Simulation summary

With DFT (r2SCAN), we obtain for NaGdCl4 (P-1) (remark: the magnetic order is undecided) a magnetic moment of 7.00 μB/formula unit.
Calculations on VO2 (I41/amd) with hybrid DFT (HSE06) (remark: another spin order may be lower) yield a magnetic moment of 1.00 μB/formula unit.
Calculations on ZnPt3O6 (Cmmm) with DFT (r2SCAN) yield a magnetic moment of 0.00 μB/formula unit.
With DFT (LDA), we obtain for Ac2AsI2 (R-3m, #166) a magnetic moment of 0.00 μB/formula unit.
With HSE06+D3, we obtain for NiTe3O8 (Ia-3) a magnetic moment of 0.00 μB/formula unit.
With hybrid DFT (HSE06), we obtain for Sc3CoZn2 (P4/mmm) a magnetic moment of 0.37 μB/formula unit.
Calculations on Ni7Ge (Fm-3m) with hybrid DFT (HSE06) yield a magnetic moment of 5.24 μB/formula unit.
With DFT (r2SCAN), we obtain for Au6MnZn (Cmce, #64) (remark: the magnetic order is undecided) a magnetic moment of 4.41 μB/formula unit.
Calculations on CrMg14NiO16 (P4/mmm, #123) with r2SCAN+U yield a magnetic moment of 5.34 μB/formula unit.
With hybrid DFT (HSE06), we obtain for InGeSe (R-3m) a magnetic moment of 0.00 μB/formula unit.
With DFT-PBEsol, we obtain for Fe7Co (Cmmm) a magnetic moment of 17.74 μB/formula unit.
With DFT (r2SCAN), we obtain for CaPtGa2O5 (P2/m) a magnetic moment of 0.00 μB/formula unit.
Calculations on GdLi2 (Fd-3m, #227) with DFT-PBE yield a magnetic moment of 0.00 μB/formula unit.
Calculations on calcium-ferrite-type CaCo2O4 with DFT (r2SCAN) yield a magnetic moment of 0.00 μB/formula unit.
With TM, we obtain for CoCu2In2 (Fmmm, #69) (remark: another spin order may be lower) a magnetic moment of 1.49 μB/formula unit.
Calculations on Li4O6RuTc (C2, #5) with DFT (r2SCAN) yield a magnetic moment of 0.00 μB/formula unit.
Calculations on EuNpO3 (Pnma) with r2SCAN+U yield a magnetic moment of 10.0 μB/formula unit.
Calculations on RbMnP (P4/nmm) with rev-vdW-DF2 yield a magnetic moment of 0.00 μB/formula unit.
With DFT (r2SCAN), we obtain for BaNi3O6 (P-31m, #162) a magnetic moment of 0.00 μB/formula unit.
Calculations on LaNaO6SrZn3 (Pna2_1, #33) with DFT (r2SCAN) yield a magnetic moment of 0.00 μB/formula unit.
Calculations on Cr2NbO8V (P2/m, #10) with AM05 (remark: another spin order may be lower) yield a magnetic moment of 6.00 μB/formula unit.
With r2SCAN+rVV10, we obtain for HfN (P63/mmc) a magnetic moment of 0.00 μB/formula unit.
With DFT (LDA), we obtain for MnCoAgSn (F-43m) (remark: another spin order may be lower) a magnetic moment of 3.87 μB/formula unit.
Calculations on Co3O5Ti (C2/m, #12) with r2SCAN+U yield a magnetic moment of 0.00 μB/formula unit.